Calculated properties

r2SCAN run on IrPTe [Pbca] finished: formation energy from the elements = -0.55 eV/atom
r2SCAN run on Zn4PbS3Se2 [C2/m] finished: density ρ = 6.047 g/cc, mean distance to the closest neighbouring atom = 2.531 angstrom, lattice parameter a = 12.41 angstrom, lattice parameter b = 3.716 angstrom, c = 9.670 angstrom, β (conventional cell) = 117.1 deg
r2SCAN run on CrB-type WB finished: D(E_F) with spin-orbit interaction = 0.39 per eV per atom, cohesive energy per atom with spin-orbit coupling (SOC) = 7.24 eV/atom; vs measured: WB (tetragonal, I41/amd): cohesive energy 7.73 eV per atom (atomization energy from thermochemical data at 298 K)
r2SCAN run on Rh5Hf4Mg [P4/mmm] finished: density of electronic states at ε_F = 0.60 per eV per atom
r2SCAN run on Pd3NiHf3As4 [Pm] finished: Hf root mean square displacement (1D RMSD) at 298 K = 0.070 angstrom, Ni root mean square displacement (1D RMSD) at 298 K = 0.090 angstrom, Pd root mean square displacement (1D RMSD) at 298 K = 0.084 angstrom, As root mean square displacement (1D RMSD) at 298 K = 0.074 angstrom
HSE06 + SOC run on Ir2CaB2 [Fddd] finished: undoped Seebeck coefficient at 300 K in the density-of-states scattering model = 3 μV K⁻¹, undoped Seebeck coefficient at 600 K in the density-of-states scattering model = 5 μV K⁻¹, undoped Seebeck coefficient at 900 K in the density-of-states scattering model = 7 μV K⁻¹
r2SCAN+rVV10 run on CuSe2(001) grown on Ag3PS4(110) finished: shortest nearest-neighbour distance across the interface = 2.28 angstrom, dipole potential step across the interface = -0.32 eV
PBEsol run on YCaAgF6 [P3] finished: formation energy from the elements = -3.36 eV/atom
r2SCAN run on CsSbAs2O8 [P-3] finished: number of electrons in occupied 4s states per As atom = 0.5, DOS-weighted average of E − E_VBM over occupied As 4s states = -8.45 eV, number of electrons in occupied 4p states per As atom = 1.2, DOS-weighted average of E − E_VBM over occupied As 4p states = -4.53 eV, number of electrons in occupied 2p states per O atom = 5.0, DOS-weighted average of E − E_VBM over occupied O 2p states = -2.26 eV
r2SCAN run on Cu2YGe2 [I4/mmm] finished: Y root mean square displacement (1D RMSD) at 298 K = 0.080 angstrom, Cu root mean square displacement (1D RMSD) at 298 K = 0.097 angstrom, Ge root mean square displacement (1D RMSD) at 298 K = 0.082 angstrom
rVV10 run on CaKSb [P4/nmm] finished: elastic stiffness constant C13 = 14.60 GPa, elastic stiffness constant C33 = 33.76 GPa, elastic stiffness constant C44 = 5.93 GPa, Poisson's ratio (Voigt–Reuss–Hill average) = 0.297, aggregate compressional wave velocity V_P = 3.352 km s⁻¹, polycrystalline shear wave velocity = 1.800 km s⁻¹
HSE06 run on GeTe2O6(001) surface [P2_1/c], a half layer of O termination above a half layer of Ge, a half layer of O and O, from the bulk band edges finished: conduction band minimum below the vacuum level = 3.17 eV
r2SCAN run on Sc8As3PS3 [R-3m] finished: abs. cross section per particle volume (small sphere in water, 400–700 nm) = 15 μm²/μm³, abs. cross section per particle volume (small sphere in water, 700–1350 nm) = 14 μm²/μm³
HSE06 run on Rh3HoC [Pm-3m] finished: undoped Seebeck coefficient at 300 K in the density-of-states scattering model = 11 μV K⁻¹, undoped Seebeck coefficient at 600 K in the density-of-states scattering model = 33 μV K⁻¹, undoped Seebeck coefficient at 900 K in the density-of-states scattering model = 42 μV K⁻¹
r2SCAN run on AuSc2YO [P4/mmm] finished: atomic volume = 17.9 Å³ per atom
r2SCAN + SOC run on C12H10F3N3O [P-1] finished: SOC-induced valence-band spin splitting = 0.00 meV, linear-in-k valence-band spin-splitting parameter = 0.00 eV Å, conduction-band spin splitting = 0.00 meV, k-linear conduction-band spin-splitting coefficient = 0.00 eV Å
r2SCAN run on amorphous Zn50Ge26Sn24 oxide (remark: a learned potential made the glass) finished: static relative permittivity = 11.731
r2SCAN run on AuSn [Fm-3m] finished: bulk elastic modulus = 82 GPa
mTASK run on In4Ag(110) surface [I4/m], 9.8 Å thick film (remark: doubtful: the cells may differ in a second way, such as a distortion that only some of them made, so their differences needn't come from the stated change) finished: workfunction = 3.55 eV
optB88-vdW run on WGe2 [I4/mmm] finished: density of states within about 0.2 eV of the Fermi energy = 0.315 states/eV per atom, mean Fermi speed = 4.477 10⁵ m/s
r2SCAN run on Zn10Cu2Zr [Fmmm] finished: PDOS(E_F) of zirconium 4d orbitals per eV per atom of Zr = 0.98, PDOS(E_F) of copper 3d orbitals per eV per atom of Cu = 0.078, PDOS(E_F) of zinc 3d orbitals per eV per atom of Zn = 0.007
PBEsol run on MgLuAlO4 [Imma], +2% uniaxial strain along [010], other dimensions held finished: lowest zone-center optical phonon frequency (negative if imaginary) = 72.72 cm-1, average electronic part of the relative permittivity = 3.643, direction-averaged n(0) = 1.909
SevenNet-l3i5 (machine-learned potential) run on MgHg3Se4 [Pc] finished: atomic volume = 30.0 Å³ per atom
r2SCAN+rVV10 run on C5H5BrN2 [P2_1/c] finished: C11 = 28.5 GPa, C12 = 6.8 GPa, C13 = 7.9 GPa, C22 = 13.9 GPa, C23 = 10.7 GPa, C33 = 18.6 GPa
PET-OMAD-S (machine-learned potential) run on Mg4AgRb3Sb4 [I4mm] (remark: doubtful: the cell and its end members may not have kept one structure) finished: energy of mixing ΔE_mix (reference states: RbMgSb and AgMgSb, both in space group P4/nmm) = 42.81 meV/atom
r2SCAN run on AgNaF4 [I4/mcm] finished: conduction-band Fröhlich electron–phonon coupling constant = 6.63, average longitudinal optical (LO) phonon energy = 38 meV
r2SCAN+rVV10 run on Ba6PtN [P-31m] finished: total magnetic moment per atom = 0.17 Bohr magnetons per atom
r2SCAN and r2SCAN+rVV10 run on GeO [Pca2_1] (remark: signs depend on the cell's orientation) finished: Pockels tensor component r23 = -2.42 pm/V, Pockels tensor component r33 = -1.13 pm/V, Pockels tensor component r42 = -0.77 pm/V, Pockels tensor component r13 = -0.26 pm/V, Pockels tensor component r51 = -0.18 pm/V
r2SCAN run on AlCuFe2 [I4/mmm] finished: principal EFG component V_zz at the Fe site = 4.12 ×10²¹ V/m², asymmetry parameter η of the Fe EFG tensor = 0.00, principal EFG component V_zz at the Cu site = -4.54 ×10²¹ V/m², asymmetry parameter η of the Cu EFG tensor = 0.00, magnitude of the Cu quadrupole coupling constant = 24.2 MHz, highest Cu NQR frequency = 12.1 MHz
HSE06 run on Ca2Sb3 [Pnna] finished: calculated E_g^SOC = 0.00 eV
r2SCAN+rVV10 shifted to the HSE06 gap run on InZn2NaTe4 [I-42m] finished: calculated absorption onset energy minus bandgap = 0.05 eV, optical absorption edge at 10 μm⁻¹ (direct transitions only) = 2.76 eV, 589 nm absorption coefficient due to k-conserving transitions = 2.7 per μm, ideal solar cell efficiency for a 0.5 μm thick absorber with direct absorption only = 22.7 %
HISS run on Ir7Fe [Fm-3m], pressure: 5 GPa (remark: not the ground state; doubtful) finished: density of states within about 0.2 eV of the Fermi energy = 0.551 states/eV per atom